DFT results

crystal & symmetry & theory & result \\
\hline
SnSi$_{3}$O$_{8}$ & No. 47 & r2SCAN+rVV10 & unit-cell volume 106.1 Å³; number of formula units Z 1 \\
MnFe$_{3}$Co$_{4}$ & No. 229 & DFT-r2SCAN & unit-cell volume 184.0 Å³; number of atoms in the cell 16; volume per atom 11.50 Å³ \\
GdAtBr$_{2}$ & No. 12 & r2SCAN+rVV10 & unit-cell volume 628.6 Å³; number of formula units Z 4 \\
Cd$_{2}$Ga$_{2}$S$_{5}$ & No. 164 & BEEF-vdW & unit-cell volume 205.6 Å³; number of atoms in the cell 9 \\
SrMgSe$_{4}$ & No. 23 & WC & unit-cell volume (12 atoms) 298.1 Å³; volume per atom 24.84 Å³ \\
α-quartz SiO$_{2}$ & - & DFT-r2SCAN & unit-cell volume (Z = 3) 113.7 Å³ \\
Pb$_{2}$ZrTiO$_{6}$ & No. 107 & rSCAN & unit-cell volume (20 atoms) 269.1 Å³; volume per atom 13.45 Å³ \\
Ac4N2S3 & C2/m & DFT-PBEsol & unit-cell volume 488.9 Å³; number of atoms in the cell 18 \\